Simulation summary

Compound, Symmetry, Method, Result
BaMg₂Si₂, P2₁/m, r2SCAN meta-GGA, hull distance 50 meV per atom; cohesive energy 3.31 eV per atom; DOS at the Fermi level 0.16 per eV per atom; band value of the electronic specific heat coefficient 1.90 mJ/(mol K²); density ρ 3.32 g/cm3
Cu₆TiNbTe₈, P4̄m2, r2SCAN+rVV10, hull distance 8 meV per atom; cohesive energy 3.88 eV per atom; DOS at the Fermi level 0.63 per eV per atom; band value of the electronic specific heat coefficient 23.8 mJ/(mol K²); density ρ 6.28 g/cm3; spin-orbit-corrected formation energy per atom -0.341 eV per atom